Computed values

Compound  Symmetry  Functional  Result
CdSiAs2  Amm2  PET-OMAD-S (machine-learned potential)  volume of the unit cell (32 atoms) 781.9 Å³
triclinic LiMg7IO32S7  P1, No. 1  r²SCAN0  cell volume V 534.2 Å³; number of formula units Z 1
rhombohedral Pd8PtLi3  R-3m, No. 166  DFT (PBEsol)  cell volume (hexagonal axes, 36 atoms) 593.2 Å³
spinel Co2NiS4  -  DFT (r2SCAN)  conventional cell volume (56 atoms) 803.1 Å³
orthorhombic AlReSi  Cmcm, No. 63  DFT (r2SCAN)  volume of the conventional unit cell 161.4 Å³; number of formula units Z 4; volume per atom 13.45 Å³
monoclinic Nb5W  C2/m, No. 12  HSE12s  unit cell volume (12 atoms) 209.0 Å³
tetragonal ScCaGe  P4/nmm, No. 129  DFT (r2SCAN)  cell volume V 149.3 Å³; number of atoms in the cell 6; volume per atom 24.88 Å³
trigonal LuLaO3  P3m1, No. 156  DFT (PBE)  unit cell volume (5 atoms) 74.65 Å³
orthorhombic ZnCaBaS3  Cmcm, No. 63  PET-MAD-S 1.6 (machine-learned potential)  unit cell volume (24 atoms) 590.7 Å³
monoclinic BiSbSiO5  Cm, No. 8  DFT (r2SCAN)  volume of the conventional unit cell 441.0 Å³; number of formula units Z 4; volume per atom 13.78 Å³
monoclinic Y4Te3S4  C2/m, No. 12  DFT-LDA  cell volume V (Z = 2) 567.6 Å³; volume per atom 25.80 Å³
monoclinic SnTiS2Se2  C2/m, No. 12  r²SCAN+rVV10  unit cell volume (12 atoms) 274.1 Å³